Simulation summary

LaRhPdGe2 (space group P4/nmm) by DFT (r2SCAN) => σ_abs/V for a small spherical nanoparticle in water at λ = 400–700 nm 25 μm²/μm³, σ_abs/V for a small spherical nanoparticle in water at λ = 700–1350 nm 6.1 μm²/μm³